Computed values

DFT (r2SCAN) run on Pd2AsP2Se (P21212) finished: magnetic moment = 0.00 μB/formula unit
r²SCAN+U run on Cr2NiO7 (P2_1/c, no. 14) finished: magnetic moment = 2.0 μB per formula unit
DFT (r2SCAN) run on TcRh2 (R-3m) finished: total spin moment per formula unit = 0.00 μB
DFT (r2SCAN) run on PtIr4V5 (P4/mmm, no. 123) finished: total magnetic moment per formula unit = 0.00 μB
r²SCAN+rVV10 run on C9H6CoN6O2 (C2/m) finished: net moment = 3.00 μB/formula unit
WC run on Fe2CoPd (I4/mmm) (remark: another spin order may be lower) finished: magnetic moment per formula unit = 7.19 μB
DFT (r2SCAN) run on Mo3Ta5HfLa (P4/nmm, no. 129) finished: net moment per formula unit = 0.00 μB
DFT (r2SCAN) run on MnAuGa (P63/mmc) (remark: other calculations of this phase find no net moment) finished: magnetic moment per formula unit = 4.17 μB